{"formula": "In2GaAs2Sb", "sg": "I-4m2", "xc": "r2SCAN", "unit cell volume (Z = 2) [Å³]": 343.2}
{"formula": "TiIr2Al", "sg": "Fm-3m, no. 225", "xc": "SOGGA", "unit cell volume (16 atoms) [Å³]": 224.1, "volume per atom [Å³]": 14.00}